Calculated properties

Task: estimate the r2SCAN+SOC result for the neutral zinc vacancy (next to 3 Si) in Ca2GeSiZn2 (P-6m2) (supercell of 24 atoms).
Answer: density of states within about 0.4 eV of the Fermi level 0.234 states/eV per atom

Task: estimate the DFT-HSE06 result for HfCo2Al5 intermetallic (I4/mmm).
Answer: density of states within about 0.4 eV of the Fermi level 0.233 states/eV per atom

Task: estimate the rev-vdW-DF2 result for tellurium-site antimony (site 1 of 2) in Hf4Se8SnTe2 (P3m1) (1 in every 6 substituted).
Answer: density of states within about 0.4 eV of the Fermi level 0.173 states/eV per atom

Task: estimate the rev-vdW-DF2 result for HfMn3Ga8 intermetallic (P3m1).
Answer: density of states within about 0.4 eV of the Fermi level 0.500 states/eV per atom, spin polarisation near the Fermi level -8.42 % and largest spin moment on one atom 3.486 μB

Task: estimate the DFT-r2SCAN result for the scandium niobium iron germanide ScNbFeGe2 (C2/m) (remark: doubtful: the average over energy may be far from the value at the Fermi level itself, and can even change the other way).
Answer: density of states within about 0.4 eV of the Fermi level 0.670 states/eV per atom

Q: What does WC give for AuC2SV4 (P-6m2)?
A: The density of states within about 0.4 eV of the Fermi level is 0.661 states/eV per atom.

Q: What does DFT-PBEsol give for cobalt-site manganese in strontium cobalt carbide SrCo2C2 (I4/mmm) (1 in every 10 substituted)?
A: The density of states within about 0.4 eV of the Fermi level is 0.353 states/eV per atom.

Task: estimate the DFT-PBEsol result for VCu2 (Cmcm).
Answer: density of states within about 0.4 eV of the Fermi level 0.929 states/eV per atom

Task: estimate the r2SCAN+D3(BJ) result for Hf4S6Se4V (P3m1).
Answer: density of states within about 0.4 eV of the Fermi level 0.184 states/eV per atom, spin polarisation near the Fermi level 66.65 % and largest spin moment on one atom 1.397 μB

Q: What does DFT-HSE06 give for Fe3MnPtNi7 intermetallic (Pmmm)?
A: The density of states within about 0.4 eV of the Fermi level is 0.217 states/eV per atom, the spin polarisation near the Fermi level is -12.47 % and the largest spin moment on one atom is 4.114 μB.

Task: estimate the DFT (LDA) result for the neutral carbon interstitial in Pd7Au6Sn3 intermetallic (P4/mmm) (supercell of 32 atoms).
Answer: density of states within about 0.4 eV of the Fermi level 0.363 states/eV per atom

Task: estimate the DFT-r2SCAN result for CCrN2Ti2 (Fmm2) (4 GPa).
Answer: density of states within about 0.4 eV of the Fermi level 0.269 states/eV per atom and largest spin moment on one atom 2.262 μB

Q: What does DFT-HSE06 give for a neutral Hf vacancy in HfCr2 (Fd-3m) (24-atom cell)?
A: The density of states within about 0.4 eV of the Fermi level is 0.788 states/eV per atom.

Q: What does MS1 give for CrAu5 (Cmmm)?
A: The density of states within about 0.4 eV of the Fermi level is 0.387 states/eV per atom and the largest spin moment on one atom is 3.793 μB.

Q: What does DFT-HSE06 give for tin-site germanium in TaSn2 intermetallic (P3212) (1 in every 18 substituted)?
A: The density of states within about 0.4 eV of the Fermi level is 0.337 states/eV per atom.

Task: estimate the r2SCAN+D3(BJ) result for TaMoS3Se (R3m) (remark: doubtful: the cells may differ in a second way, such as a distortion that only some of them made, so their differences needn't come from the stated change).
Answer: density of states within about 0.4 eV of the Fermi level 0.359 states/eV per atom

Task: estimate the HISS result for palladium-site lithium (8-fold site) in strontium calcium palladium antimonide Sr2CaPd3Sb4 (C222) (1 in every 9 substituted).
Answer: density of states within about 0.4 eV of the Fermi level 0.336 states/eV per atom

Task: estimate the DFT-r2SCAN result for Au4In (C2/m).
Answer: density of states within about 0.4 eV of the Fermi level 0.279 states/eV per atom

Task: estimate the mBEEF result for InTaSe4 (P2/c).
Answer: density of states within about 0.4 eV of the Fermi level 0.132 states/eV per atom

Task: estimate the r2SCAN+SOC result for Ag3Au3In5Pd3Sn (R3).
Answer: density of states within about 0.4 eV of the Fermi level 0.353 states/eV per atom

Q: What does HSE03 give for niobium-site tantalum in niobium chromium carbide Nb3Cr3C (Fd-3m) (1 in every 12 substituted) (remark: doubtful: the average over energy may be far from the value at the Fermi level itself, and can even change the other way)?
A: The density of states within about 0.4 eV of the Fermi level is 0.425 states/eV per atom.

Task: estimate the HSE12s result for HfTiW4 intermetallic (F-43m).
Answer: density of states within about 0.4 eV of the Fermi level 0.326 states/eV per atom and highest zone-centre vibration of the computed cell 280.8 cm⁻¹

Task: estimate the DFT-PBEsol result for the tantalum vanadium silicide TaV4Si (Cmmm).
Answer: density of states within about 0.4 eV of the Fermi level 1.050 states/eV per atom and energy of mixing from V5Si and Ta5Si in the Cmmm structure 66.26 meV/atom

Task: estimate the optB88-vdW result for GeMn3Sn2 (P6/mmm) (spins antiparallel between neighbouring (0001) planes).
Answer: density of states within about 0.4 eV of the Fermi level 0.838 states/eV per atom and largest spin moment on one atom 2.413 μB